[PBEsol] SnSiO4 (Pmn21): conventional cell volume = 119.5 Å³, number of atoms in the cell = 12
[MACE-MPA-0 (machine-learned potential)] BaSrB2O5 (P1): volume of the unit cell = 136.9 Å³, number of atoms in the cell = 9
[LDA] zinc blende boron monophosphide: cell volume V = 90.54 Å³, number of atoms in the cell = 8
[OFR2] ZrSi2O6 (P-31m): cell volume V = 85.12 Å³, number of atoms in the cell = 9
[HSE06] CaAuHg3 (I4mm): cell volume (10 atoms) = 250.4 Å³
[HSE06+D3] CuC4N3 (Ima2): unit cell volume (32 atoms) = 471.0 Å³
[rMS-RPBEl] zinc blende SiGe: unit cell volume = 172.8 Å³, number of formula units Z = 4, volume per atom = 21.60 Å³
[PBEsol] WRe2 (Fmmm): cell volume V (Z = 4) = 180.2 Å³, volume per atom = 15.02 Å³
[r2SCAN+rVV10] Sr2Ni4SiGe3 (Amm2): volume of the unit cell = 345.5 Å³, number of formula units Z = 2
[optB86b-vdW] TiSiTe (P4/nmm): unit cell volume = 117.5 Å³, number of atoms in the cell = 6, volume per atom = 19.58 Å³
[r2SCAN] Eu2Te4O11 (C2/c): conventional cell volume (68 atoms) = 1025 Å³
[PET-MAD-S 1.6 (machine-learned potential)] InBN2 (R-3m): volume of the conventional unit cell (hexagonal axes, 12 atoms) = 109.5 Å³, volume per atom = 9.122 Å³
[r2SCAN] Al2Hf4N3 (P-3m1): unit cell volume = 128.2 Å³, number of atoms in the cell = 9
[PBEsol] rock salt tin monoarsenide (Fm-3m): cell volume (Z = 4) = 186.7 Å³
[HSE06] Ir5Ni (P4/mmm): unit cell volume (Z = 1) = 80.47 Å³, volume per atom = 13.41 Å³
[r2SCAN] Li2SnAs2 (Cmc2_1): volume of the conventional unit cell = 420.6 Å³, number of atoms in the cell = 20